Within r²SCAN, MoFe2Pt (space group I-4m2) is found to have a unit cell volume (Z = 2) of 108.7 Å³ and a volume per atom of 13.59 Å³.

Within rSCAN, monoclinic MoWAl2 (space group C2/m) is found to have a unit cell volume of 121.2 Å³ and a number of atoms in the cell of 8.